Calculated properties

KCaLaWO6 (space group F-43m)
functional: r²SCAN
unit cell volume (40 atoms): 559.2 Å³
volume per atom: 13.98 Å³

CsKS (space group F-43m, #216)
functional: r²SCAN
unit cell volume (Z = 4): 484.0 Å³
volume per atom: 40.33 Å³

CuGaCl4 (space group C2/m)
functional: PBE+D3(BJ)
unit-cell volume (12 atoms): 253.3 Å³

Pb4SeS3 (space group Pm-3m)
functional: PBEsol
cell volume: 221.4 Å³
number of atoms in the cell: 8
volume per atom: 27.67 Å³

simple cubic Sb
functional: PBEsol
unit cell volume: 28.79 Å³
number of atoms in the cell: 1

CdTi$_{3}$Zn$_{2}$ (space group Cmmm, #65)
functional: HSE06
volume of the unit cell (Z = 2): 200.1 Å³

Bi$_{4}$NiPd$_{8}$Te$_{6}$ (space group P3m1, #156)
functional: r²SCAN
unit cell volume: 425.6 Å³
number of formula units Z: 1
volume per atom: 22.40 Å³

9R Cu
functional: EAM (force field)
volume of the conventional unit cell (hexagonal axes, 9 atoms): 106.1 Å³
volume per atom: 11.79 Å³